formula, space group, case, method, result
monoclinic Ag3GaIn2Se6, C2/m, -, PBEsol, V/N 21.0 Å3/atom
rhombohedral AsInTeZn, R3m, tin dopant on an indium site, DD-RSH-CAM, E(+1/0) - E_VBM 1.21 eV; E_CBM - E(+1/0) 0.00 eV